Computed values

monoclinic Ba2NpO10P2 [No. 12] was studied in r²SCAN, where its unit cell volume (Z = 2) equals 468.3 Å³.

Within r²SCAN, cubic Al20V2Th [No. 227] is found to have a unit cell volume of 3025 Å³ and a number of atoms in the cell of 184.